{"formula": "barium yttrium nitride Ba3YN3", "sg": "#14", "xc": "r2SCAN+rVV10", "net magnetic moment μ [μB per atom]": 0.00}
{"formula": "beta-PbO", "case": "Bi substituting for Pb, in the growth that favours it most", "xc": "r2SCAN+rVV10 with HSE06 band edges", "remark": "further charges may be stable", "charge-state +1 formation energy (EF at the VB maximum) [eV]": -1.91, "charge-state -1 formation energy (EF at the VB maximum) [eV]": 4.08, "charge-state -2 formation energy (EF at the VB maximum) [eV]": 7.13, "charge-state -3 formation energy (EF at the VB maximum) [eV]": 9.96}
{"formula": "Sr3Pd4Sn7", "sg": "P-1", "case": "neutral Sn vacancy (5-fold site), 28-atom cell", "xc": "rMS-RPBEl", "DOS within ~0.4 eV of EF [states/eV per atom]": 0.444}
{"formula": "MgCuP", "sg": "P4/nmm", "xc": "MS2", "calculated energy gap [eV]": 0.32}
{"formula": "ZnSiO3", "sg": "#30", "xc": "r2SCAN", "enthalpy of formation [eV per atom]": -2.21, "lab value": "ZnSiO3 (phase not stated): formation enthalpy -1232 kJ/mol (298 K)"}
{"formula": "C8H24Cl2CuN4O8", "sg": "#2", "xc": "r2SCAN+rVV10", "C45 [GPa]": 0.1, "C46 [GPa]": -2.1, "C56 [GPa]": 3.0}
{"formula": "strontium cerium osmium oxide Sr2CeOsO6", "sg": "#14", "xc": "r2SCAN", "average Bader volume of Sr [Å³]": 16.7, "average Bader volume of Ce [Å³]": 15.5, "average Bader volume of Os [Å³]": 11.5, "average Bader volume of O [Å³]": 13.6}
{"formula": "film of cubic GaP(100) on ilmenite-type CaSnO3(10-14), coincidence cell 2", "xc": "r2SCAN+rVV10", "ideal work of separation (W_sep) [J/m²]": 0.969, "shortest distance across the interface [Å]": 1.86, "interface dipole barrier [eV]": 0.735}
{"formula": "Ga2MnTeSe3", "sg": "#1", "case": "at 300 K", "xc": "r2SCAN+rVV10", "cutoff frequency for 50% of the phonon heat transport in 100 nm grains [1/cm]": 43, "cutoff frequency for 90% of the phonon heat transport in 100 nm grains [1/cm]": 84}
{"formula": "CaAu2SnS4", "sg": "I222", "case": "electrons", "xc": "HSE06 + SOC", "maximum power factor per unit relaxation time (PF/τ) at 300 K [×10¹⁰ W/(m K² s)]": 3.1, "maximum power factor per unit relaxation time (PF/τ) at 600 K [×10¹⁰ W/(m K² s)]": 7.7, "maximum power factor per unit relaxation time (PF/τ) at 900 K [×10¹⁰ W/(m K² s)]": 12}
{"formula": "geikielite (MgTiO3)", "sg": "R-3", "xc": "vdW-DF2", "enthalpy of formation [eV per atom]": -3.32, "lab value": "formation enthalpy -1572.8 kJ/mol (geikelite, 298.15 K)"}
{"formula": "alpha-Ga4GeO8", "xc": "r2SCAN", "me* [m0]": 0.29}
{"formula": "InZn2SbO6", "sg": "#146", "xc": "r2SCAN", "convex hull distance ΔE_hull [meV per atom]": 13, "cohesive energy [eV per atom]": 4.17, "D_calc [g/cm3]": 6.79, "SOC-corrected formation energy [eV per atom]": -1.670}
{"formula": "yttrium tungsten carbide YWC2", "sg": "#62", "xc": "r2SCAN, from the optical spectrum", "conduction-electron plasma energy [eV]": 3.23}
{"formula": "amorphous Al62P25Na13 oxide", "xc": "r2SCAN+rVV10", "remark": "a learned potential made the glass; this method failed its lab check; its conductivities tend to be low", "thermal conductivity (Allen-Feldman, 600 K) [W m⁻¹ K⁻¹]": 1.14}
{"formula": "a-Hf0.95Al0.05OxNy (N/(N+O) = 0.14)", "xc": "r2SCAN+rVV10", "remark": "a learned potential made the glass", "harmonic cV at 500 K [J/g·K]": 0.316, "harmonic cV at 600 K [J/g·K]": 0.327}
{"formula": "AuFrBr2Cl", "sg": "#139", "xc": "r2SCAN+rVV10 shifted to the HSE06 gap", "threshold energy for direct absorption of 10 per micrometer [eV]": 0.93, "ideal solar cell efficiency for a 0.5 μm thick absorber with direct absorption only [%]": 27.2}
{"formula": "Au2O7Se2", "sg": "#32", "xc": "r2SCAN+rVV10", "minimum selenium–oxygen bond distance d_min [Å]": 1.71, "minimum gold–oxygen bond distance d_min [Å]": 1.96}
{"formula": "film of cubic ZnSe(110) on antiferroelectric PbZrO3(001)", "xc": "r2SCAN+rVV10", "ideal work of separation (W_sep) [J/m²]": 0.668, "shortest distance across the interface [Å]": 2.02, "interface dipole barrier [eV]": 1.72}
{"formula": "lanthanum ruthenium sulfide La5RuS4", "sg": "#87", "xc": "r2SCAN", "shear modulus of elasticity [GPa]": 33, "modulus of elasticity in tension [GPa]": 85}
{"formula": "LaPuPd2As2O2", "sg": "P4mm", "xc": "r2SCAN", "cohesive energy [eV per atom]": 5.29, "D_calc [g/cm3]": 9.00, "SOC-corrected formation energy [eV per atom]": -1.949}
{"formula": "Ca2FeIr3Si4", "sg": "P-4m2", "xc": "r2SCAN", "total DOS at the Fermi energy calculated with SOC [per eV per atom]": 0.53, "spin-orbit-corrected cohesive energy E_coh [eV per atom]": 5.43}
{"formula": "Ti2Sc2SiGe", "sg": "#74", "xc": "PBEsol", "DOS within ~0.4 eV of EF [states/eV per atom]": 0.906, "highest Γ-point phonon frequency of the simulation cell [1/cm]": 331.1, "enthalpy of mixing ΔH_mix from the P4/nmm end members ScTiSi and ScTiGe [meV per atom]": 0.187}
{"formula": "strontium iron oxide Sr2Fe2O5", "sg": "#69", "xc": "r2SCAN+U", "largest atomic magnetic moment [μ_B]": 3.87, "μ0M [T]": 0.00, "E(lowest non-FM order) − E(FM) [meV per magnetic atom]": -185, "lab value": "Sr2Fe2O5 (Pnma): ordered moment 4.5 μB (for Fe, 77 K)"}